vdW-DF-cx run on Ta2Se3S2 [C2/m] finished: unit cell volume (Z = 2) = 305.5 Å³
HSE run on B5N3P2 [Cm, No. 8] finished: cell volume (20 atoms) = 199.1 Å³
HSE run on Ni2AgAl3 [P2/m, No. 10] finished: volume of the conventional unit cell (6 atoms) = 79.29 Å³, volume per atom = 13.22 Å³
r²SCAN run on Cu [Fm-3m] finished: cell volume V (4 atoms) = 45.83 Å³, volume per atom = 11.46 Å³
r²SCAN run on YLuBi2 [P4/mmm] finished: unit-cell volume (4 atoms) = 122.9 Å³
r²SCAN run on Zr2TaBC2 [C2/m] finished: cell volume V = 301.7 Å³, number of formula units Z = 4
BEEF-vdW run on Na2In2GeSe6 [Cc] finished: unit cell volume (Z = 4) = 1355 Å³, volume per atom = 30.79 Å³
PET-OMat-S+D3(BJ) (machine-learned potential) run on HfSnS4 [P3m1, No. 156] finished: unit cell volume (Z = 1) = 133.4 Å³, volume per atom = 22.24 Å³